First-principles data

- Na3BiO4 (P2/c), holes: HSE06 with spin–orbit coupling thermoelectric power (TEP) at 600 K with doping of 1e+18 per cubic centimetre 759 uV/K, thermoelectric power (TEP) at 600 K with doping of 1e+19 per cubic centimetre 561 uV/K, thermoelectric power (TEP) at 600 K with doping of 1e+20 per cubic centimetre 364 uV/K, thermoelectric power (TEP) at 600 K with doping of 1e+21 per cubic centimetre 177 uV/K